formula & space group & system & experimental value & functional & remark & m$_e$* [mₑ] \\
\hline
zinc blende GaN & F$\bar{4}$3m & - & electron mass = 0.15 m_e (zincblende, band edge) & LDA & - & 0.16 \\
Fr2HgTe2 & C2/m & - & - & r²SCAN+rVV10 & - & 0.31 \\
SrCa3Ti4O12 & Pm & - & - & r2SCAN & - & 0.91 \\
Sr6N3Br2Cl & P-3m1 & - & - & r2SCAN & - & 0.57 \\
Ca$_4$ZnTe$_5$ & R$\bar{3}$m & - & - & PBEsol & - & 0.44 \\
K$_2$LiZnBr$_5$ & Cmc2$_1$ & - & - & r²SCAN+rVV10 & - & 0.42 \\
CsCu2AuS2 & C2/m & - & - & r²SCAN+rVV10 & - & 0.41 \\
C$_{14}$H$_9$ClN$_4$O$_2$ & P2$_1$ & - & - & r²SCAN+rVV10 & - & 20.00 \\
Lu2Ta2O7Cl2 & C2/m & - & - & r2SCAN & - & 1.60 \\
Tl$_3$Cd$_2$MnF$_9$ & P$\bar{3}$m1 & - & - & r²SCAN+U & - & 0.60 \\
C$_4$H$_4$N$_2$OS & P2$_1$/c & - & - & r²SCAN+rVV10 & - & 2.00 \\
ordered NaHg$_{0.5}$Cd$_{0.5}$Br$_3$ & R3 & - & - & r²SCAN+rVV10 & - & 0.39 \\
polar orthorhombic ZrO$_2$ & - & biaxially strained by +1.5% in the (010) plane & - & MS1 & doubtful & 1.31 \\
C4N4S4Cl2 & Pbca & - & - & r²SCAN+rVV10 & - & 1.90 \\
RbK2AmV2O8 & P-3m1 & - & - & r2SCAN & - & 22.00 \\
Pb$_2$SnS$_3$ & Amm2 & -1.5% [001] uniaxial strain & - & r²SCAN+rVV10 & - & 0.25 \\
Rb$_3$CoRh$_2$S$_6$ & C2/m & - & - & r2SCAN & - & 0.57 \\
MgHg2S3 & Cmc21 & - & - & PBEsol & - & 0.11 \\
C$_8$H$_6$N$_2$O$_2$S$_4$ & P$\bar{1}$ & - & - & HSE06+D3(BJ) & - & 0.98 \\
C$_4$H$_8$N$_{10}$O$_8$ & P$\bar{1}$ & at 3 GPa & - & r²SCAN+D4 & doubtful & 4.02 \\
RbCd$_2$BO$_3$Br$_2$ & R32 & - & - & r²SCAN+D4 & - & 0.48 \\
Ta$_2$RuNiSi$_2$ & R3m & - & - & optB86b-vdW & - & 0.24 \\
BaCa2WN4 & Pmn21 & - & - & r2SCAN & - & 1.40 \\
NH$_4$(HBr)Br & Imm2 & - & - & r²SCAN+rVV10 & - & 0.39 \\